DFT results

According to GAM, BaIrAlO6 in #163 has a unit-cell volume of 264.1 Å³, a number of formula units Z of 2 and a volume per atom of 14.67 Å³.